According to r2SCAN+rVV10 and r2SCAN, RhSbSe$_4$ (C2/m) has an electron Frohlich coupling of 0.612, an electron polaron binding of 12 meV, an electron polaron mass of 1.8 m_e, a hole Frohlich coupling of 0.398, a hole polaron binding of 7.7 meV and a hole polaron mass of 0.42 m_e.
At the r2SCAN+rVV10 and r2SCAN level, BaSe2S (P-421m) shows an electron Frohlich coupling of 1.50, an electron polaron binding of 25 meV, an electron polaron mass of 0.63 m_e, a hole Frohlich coupling of 2.68, a hole polaron binding of 46 meV and a hole polaron mass of 3.9 m_e.